Computed values

HSEsol run on NaLiPdZnO4 (space group No. 10) (remark: doubtful: the cell and its end members may not have kept one structure) finished: alloy formation enthalpy from the P2/m parent compounds Na2PdZnO4 and Li2PdZnO4 = 54.91 meV atom⁻¹